## C8H20N2O2S (C2/c)
r2SCAN+rVV10 results
C 2p orbital occupancy per atom: 3.1
occupied C 2p band center relative to the valence band maximum: -3.98 eV
H 1s orbital occupancy per atom: 0.7
occupied H 1s band center relative to the valence band maximum: -4.84 eV
O 2p orbital occupancy per atom: 4.8
occupied O 2p band center relative to the valence band maximum: -3.23 eV

## TaNbMo14 (Cmmm)
r2SCAN results
Ta 5d orbital occupancy per atom: 3.9
occupied Ta 5d band centre relative to E_F: -2.57 eV
Nb 4d orbital occupancy per atom: 4.1
occupied Nb 4d band centre relative to E_F: -2.58 eV
Mo 4d orbital occupancy per atom: 5.2
occupied Mo 4d band centre relative to E_F: -2.80 eV

## rhombohedral zinc hexafluorogermanate (R-3, No. 148)
r2SCAN results
Zn 3d orbital occupancy per atom: 10
occupied Zn 3d band center relative to the valence band maximum: -2.14 eV
Ge 4s orbital occupancy per atom: 0.5
occupied Ge 4s band center relative to the valence band maximum: -7.25 eV
Ge 4p orbital occupancy per atom: 0.7
occupied Ge 4p band center relative to the valence band maximum: -4.22 eV

## rhombohedral CsKSn2O3 (R-3m, No. 166)
r2SCAN+rVV10 results
Sn 5p orbital occupancy per atom: 1.4
occupied Sn 5p band center relative to the valence band maximum: -3.43 eV
O 2p orbital occupancy per atom: 5.1
occupied O 2p band center relative to the valence band maximum: -3.42 eV

## orthorhombic SrCa7Mn6Fe2O24 (Amm2, No. 38)
r2SCAN+U results
Mn 3d orbital occupancy per atom: 4.8
occupied Mn 3d band centre relative to E_F: -4.24 eV
Fe 3d orbital occupancy per atom: 5.6
occupied Fe 3d band centre relative to E_F: -5.91 eV
O 2p orbital occupancy per atom: 5.1
occupied O 2p band centre relative to E_F: -2.66 eV

## monoclinic RbInTiF6 (Cm, No. 8)
r2SCAN+U results
Ti 3d orbital occupancy per atom: 1.7
occupied Ti 3d band center relative to the valence band maximum: -5.09 eV
F 2p orbital occupancy per atom: 5.6
occupied F 2p band center relative to the valence band maximum: -3.96 eV

## rhombohedral K8PaO6 (R-3, No. 148)
r2SCAN+rVV10 results
K 3p orbital occupancy per atom: 5.9
occupied K 3p band centre relative to E_F: -14.07 eV
Pa 6d orbital occupancy per atom: 1.7
occupied Pa 6d band centre relative to E_F: -2.74 eV
Pa 5f orbital occupancy per atom: 1.5
occupied Pa 5f band centre relative to E_F: -1.79 eV

## monoclinic C11H11F3O4 (C2, No. 5)
r2SCAN+rVV10 results
F 2p orbital occupancy per atom: 5.2
occupied F 2p band center relative to the valence band maximum: -5.87 eV